First-principles data

According to GGA-PBEsol, In$_{2}$AuNi [R3m, no. 160] has a unit cell volume (hexagonal axes, 12 atoms) of 224.9 Å³ and a volume per atom of 18.74 Å³.